With r2SCAN+D4, we obtain for Sb2SSeTe (space group R3m) a volume of the conventional unit cell (hexagonal axes) of 419.1 Å³ and a number of formula units Z of 3.
Calculations on La2GaSi2Ge (space group P-6m2) with MS1 yield a volume of the conventional unit cell (Z = 1) of 134.5 Å³.
With PET-OMat-S (machine-learned potential), we obtain for Ti3NbMn4 (space group Pmmm) a volume of the conventional unit cell of 108.7 Å³ and a number of atoms in the cell of 8.
Calculations on KScS2 (space group R-3m) with HSE06 yield a volume of the conventional unit cell (hexagonal axes) of 276.1 Å³ and a number of atoms in the cell of 12.
With LAK, we obtain for Pt3In2 (space group P63/mmc) a volume of the conventional unit cell of 400.4 Å³, a number of formula units Z of 4 and a volume per atom of 20.02 Å³.
Calculations on marcasite-type iron diselenide (space group Pnnm) with PBE (remark: doubtful) yield a volume of the conventional unit cell of 99.80 Å³ and a number of formula units Z of 2.
With r²SCAN, we obtain for Zr4Si4As2SeS (space group P4mm) a volume of the conventional unit cell of 216.1 Å³, a number of formula units Z of 1 and a volume per atom of 18.01 Å³.
Calculations on Cd5ZnS4Se2 (space group P3m1) with PET-OMAD-S+D3(BJ) (machine-learned potential) yield a volume of the conventional unit cell of 289.7 Å³, a number of atoms in the cell of 12 and a volume per atom of 24.14 Å³.